Calculated properties

formula, space group, case, method, mean surface energy [J/m²], mean tensile surface stress averaged over directions [N/m]
La8Ge3Se5(01-12) surface, No. 166, "La4GeSe3-terminated, with La4Ge2Se2 beneath and, on the other side, La4Ge2Se2-terminated, with La4GeSe3 beneath", r2SCAN+rVV10, 0.77, 0.9
Ca2NiAl3, P63/mmc, "(0001) surface, ending in Ni over Ca and, on the other side, ending in Ca over 3 Al", DFT-r2SCAN, 1.24, 1.0
NbP(1 0 3) surface, No. 109, "Nb-terminated, with NbP beneath and, on the other side, P-terminated, with NbP beneath", DFT-r2SCAN, 2.30, 1.2
La3Co2Sn7(0 1 0) surface, No. 65, "terminated by 2 Sn, with Co beneath and, on the other side, LaSn-terminated, with 2 Sn beneath", DFT-r2SCAN, 0.91, 0.2